Calculated properties

| Compound | Symmetry | Functional | ΔE_hull [meV per atom] | Cohesive energy per atom [eV/atom] | Electronic density of states at the Fermi level N(E_F) [per eV per atom] | γ_bare [mJ/(mol K²)] | Crystal density [g/cm3] | Heat of formation with spin-orbit effects included [eV/atom] |
|---|---|---|---|---|---|---|---|---|
| IrRuYP₂ | I-4m2, tetragonal | r2SCAN meta-GGA | 75 | 5.93 | 0.32 | 3.80 | 9.52 | -1.058 |